[r2SCAN] Sc₄SnC₂Sb [P6̄m2, #187]: plasma frequency = 4.52 eV, rms Fermi velocity = 5.77 ×10⁵ m/s, resistivity times mean free path = 18.5 ×10⁻¹⁶ Ω m², lowest plasma frequency = 0.81 eV, highest plasma frequency = 5.50 eV, resistivity times mean free path along best axis = 12.7 ×10⁻¹⁶ Ω m²
[r2SCAN+rVV10] Ba₃RhBi [Pm3̄m, #221]: plasma frequency = 1.98 eV, rms Fermi velocity = 5.47 ×10⁵ m/s, resistivity times mean free path = 70.1 ×10⁻¹⁶ Ω m²
[r2SCAN] Sr₂PdIn₃ [P6₃/mmc, #194]: plasma frequency = 3.92 eV, rms Fermi velocity = 6.05 ×10⁵ m/s, resistivity times mean free path = 20.5 ×10⁻¹⁶ Ω m², lowest plasma frequency = 3.44 eV, highest plasma frequency = 4.14 eV, resistivity times mean free path along best axis = 19.0 ×10⁻¹⁶ Ω m²
[r2SCAN] ScSe (scandium monoselenide) [P6₃/mmc, #194]: plasma frequency = 1.85 eV, rms Fermi velocity = 3.22 ×10⁵ m/s, resistivity times mean free path = 48.5 ×10⁻¹⁶ Ω m², lowest plasma frequency = 1.65 eV, highest plasma frequency = 2.21 eV, resistivity times mean free path along best axis = 36.1 ×10⁻¹⁶ Ω m²
[r2SCAN] Sc₂IrPd [Fm3̄m, #225]: plasma frequency = 5.82 eV, rms Fermi velocity = 6.79 ×10⁵ m/s, resistivity times mean free path = 10.1 ×10⁻¹⁶ Ω m²
[r2SCAN] Ni₂CoSi [P4/mmm, #123]: plasma frequency = 1.46 eV, rms Fermi velocity = 1.67 ×10⁵ m/s, resistivity times mean free path = 46.8 ×10⁻¹⁶ Ω m², lowest plasma frequency = 0.68 eV, highest plasma frequency = 1.72 eV, resistivity times mean free path along best axis = 33.6 ×10⁻¹⁶ Ω m²
[r2SCAN] LaHf₂Co₉ [R3̄m, #166]: plasma frequency = 2.70 eV, rms Fermi velocity = 2.07 ×10⁵ m/s, resistivity times mean free path = 17.1 ×10⁻¹⁶ Ω m², lowest plasma frequency = 2.61 eV, highest plasma frequency = 2.86 eV, resistivity times mean free path along best axis = 16.1 ×10⁻¹⁶ Ω m²
[r2SCAN] TiPt₃ [P6₃/mmc, #194]: plasma frequency = 1.70 eV, rms Fermi velocity = 2.86 ×10⁵ m/s, resistivity times mean free path = 62.7 ×10⁻¹⁶ Ω m², lowest plasma frequency = 1.68 eV, highest plasma frequency = 1.75 eV, resistivity times mean free path along best axis = 48.0 ×10⁻¹⁶ Ω m²
[r2SCAN] Sc₃ZrSn₂ [P4̄m2, #115]: plasma frequency = 1.35 eV, rms Fermi velocity = 2.46 ×10⁵ m/s, resistivity times mean free path = 69.4 ×10⁻¹⁶ Ω m², lowest plasma frequency = 1.28 eV, highest plasma frequency = 1.39 eV, resistivity times mean free path along best axis = 65.4 ×10⁻¹⁶ Ω m²
[r2SCAN] TiVC [I4̄2d, #122]: plasma frequency = 2.78 eV, rms Fermi velocity = 2.84 ×10⁵ m/s, resistivity times mean free path = 18.8 ×10⁻¹⁶ Ω m², lowest plasma frequency = 2.50 eV, highest plasma frequency = 3.25 eV, resistivity times mean free path along best axis = 13.6 ×10⁻¹⁶ Ω m²
[r2SCAN] CrMnGaN [P3̄m1, #164]: plasma frequency = 2.01 eV, rms Fermi velocity = 2.04 ×10⁵ m/s, resistivity times mean free path = 27.3 ×10⁻¹⁶ Ω m², lowest plasma frequency = 1.72 eV, highest plasma frequency = 2.14 eV, resistivity times mean free path along best axis = 24.4 ×10⁻¹⁶ Ω m²
[r2SCAN+rVV10] CaY₂P [R3̄m, #166]: plasma frequency = 2.36 eV, rms Fermi velocity = 3.07 ×10⁵ m/s, resistivity times mean free path = 28.0 ×10⁻¹⁶ Ω m², lowest plasma frequency = 1.91 eV, highest plasma frequency = 2.56 eV, resistivity times mean free path along best axis = 24.2 ×10⁻¹⁶ Ω m²
[r2SCAN] BaMgZnGa [R3m]: plasma frequency = 3.47 eV, rms Fermi velocity = 4.43 ×10⁵ m/s, resistivity times mean free path = 20.2 ×10⁻¹⁶ Ω m², lowest plasma frequency = 2.54 eV, highest plasma frequency = 3.85 eV, resistivity times mean free path along best axis = 16.6 ×10⁻¹⁶ Ω m²
[r2SCAN] Cr₅Si₃B [P6₃/mcm, #193]: plasma frequency = 2.93 eV, rms Fermi velocity = 2.44 ×10⁵ m/s, resistivity times mean free path = 15.3 ×10⁻¹⁶ Ω m², lowest plasma frequency = 2.25 eV, highest plasma frequency = 3.96 eV, resistivity times mean free path along best axis = 8.56 ×10⁻¹⁶ Ω m²
[r2SCAN] Ba4Cu3Zn [Pmm2]: plasma frequency = 2.72 eV, rms Fermi velocity = 3.77 ×10⁵ m/s, resistivity times mean free path = 27.1 ×10⁻¹⁶ Ω m², lowest plasma frequency = 2.37 eV, highest plasma frequency = 2.97 eV, resistivity times mean free path along best axis = 23.9 ×10⁻¹⁶ Ω m²
[r2SCAN+rVV10] Ba₂MgAg₃Sb₄ [P4̄m2, #115]: plasma frequency = 4.13 eV, rms Fermi velocity = 13.3 ×10⁵ m/s, resistivity times mean free path = 38.7 ×10⁻¹⁶ Ω m², lowest plasma frequency = 0.34 eV, highest plasma frequency = 5.05 eV, resistivity times mean free path along best axis = 25.9 ×10⁻¹⁶ Ω m²
[r2SCAN] YbCuAl2 [R-3m]: plasma frequency = 3.62 eV, rms Fermi velocity = 3.67 ×10⁵ m/s, resistivity times mean free path = 14.9 ×10⁻¹⁶ Ω m², lowest plasma frequency = 3.34 eV, highest plasma frequency = 3.75 eV, resistivity times mean free path along best axis = 14.3 ×10⁻¹⁶ Ω m²
[r2SCAN+rVV10] CaGaBi₂ [P4/nmm, #129]: plasma frequency = 5.47 eV, rms Fermi velocity = 10.3 ×10⁵ m/s, resistivity times mean free path = 18.3 ×10⁻¹⁶ Ω m², lowest plasma frequency = 1.85 eV, highest plasma frequency = 6.58 eV, resistivity times mean free path along best axis = 12.9 ×10⁻¹⁶ Ω m²
[r2SCAN] BaSrCu₁₀ [Pmmm, #47]: plasma frequency = 4.27 eV, rms Fermi velocity = 4.81 ×10⁵ m/s, resistivity times mean free path = 15.3 ×10⁻¹⁶ Ω m², lowest plasma frequency = 3.28 eV, highest plasma frequency = 5.53 eV, resistivity times mean free path along best axis = 10.0 ×10⁻¹⁶ Ω m²
[r2SCAN] Sc5Pd4Sn [P4/mmm]: plasma frequency = 4.53 eV, rms Fermi velocity = 4.73 ×10⁵ m/s, resistivity times mean free path = 12.4 ×10⁻¹⁶ Ω m², lowest plasma frequency = 2.99 eV, highest plasma frequency = 5.13 eV, resistivity times mean free path along best axis = 10.2 ×10⁻¹⁶ Ω m²
[r2SCAN] Pd₂Pt₂P [Ccc2, #37]: plasma frequency = 3.19 eV, rms Fermi velocity = 3.26 ×10⁵ m/s, resistivity times mean free path = 16.8 ×10⁻¹⁶ Ω m², lowest plasma frequency = 2.47 eV, highest plasma frequency = 3.70 eV, resistivity times mean free path along best axis = 13.2 ×10⁻¹⁶ Ω m²
[r2SCAN] Y2Mo4Cu3C3 [C2/c]: plasma frequency = 2.27 eV, rms Fermi velocity = 2.38 ×10⁵ m/s, resistivity times mean free path = 24.4 ×10⁻¹⁶ Ω m², lowest plasma frequency = 1.85 eV, highest plasma frequency = 2.49 eV, resistivity times mean free path along best axis = 20.4 ×10⁻¹⁶ Ω m²
[r2SCAN] Cr₃CoB₃ [Cmcm, #63]: plasma frequency = 1.95 eV, rms Fermi velocity = 1.59 ×10⁵ m/s, resistivity times mean free path = 23.8 ×10⁻¹⁶ Ω m², lowest plasma frequency = 1.35 eV, highest plasma frequency = 2.55 eV, resistivity times mean free path along best axis = 14.9 ×10⁻¹⁶ Ω m²
[r2SCAN] Hf₄ZnGa₁₀Al [P4mm, #99]: plasma frequency = 4.52 eV, rms Fermi velocity = 7.75 ×10⁵ m/s, resistivity times mean free path = 20.0 ×10⁻¹⁶ Ω m², lowest plasma frequency = 3.17 eV, highest plasma frequency = 5.07 eV, resistivity times mean free path along best axis = 15.9 ×10⁻¹⁶ Ω m²